Calculated properties

Crystal; Symmetry; Functional; Result
FeAg; #65; MACE-MPA-0 (machine-learned potential); "volume of the conventional unit cell 60.97 Å³; number of formula units Z 2"
Hf3Ir6Zn2Ga; #71; HSE06; "unit cell volume (24 atoms) 371.4 Å³; volume per atom 15.48 Å³"
SrSc2HfO6; R-3; HSE06; unit cell volume (hexagonal axes, 30 atoms) 419.8 Å³
ZrNiSi2; Cmcm; r2SCAN; "cell volume V (16 atoms) 232.4 Å³; volume per atom 14.53 Å³"
Ga2SiS; I-42d; TM; "unit cell volume (Z = 4) 340.7 Å³; volume per atom 21.30 Å³"
Ti6Rh2MnCo3; #107; PBEsol; unit cell volume (Z = 2) 317.8 Å³
ZrNb3; #65; PET-OMAD-S (machine-learned potential); "unit cell volume 147.8 Å³; number of atoms in the cell 8"
C10H8Cl2Fe; C2/c; r2SCAN+rVV10; unit cell volume (84 atoms) 873.6 Å³
Ba2ScAuSe6; #225; PBEsol; "unit cell volume 1074 Å³; number of atoms in the cell 40"
Ba2MgAl2As4; #12; r2SCAN; "unit-cell volume 463.6 Å³; number of atoms in the cell 18"
B7N2P3As2; #160; r2SCAN; volume of the unit cell (hexagonal axes, Z = 3) 448.1 Å³
ScBN2; #35; rev-vdW-DF2; unit cell volume (8 atoms) 106.1 Å³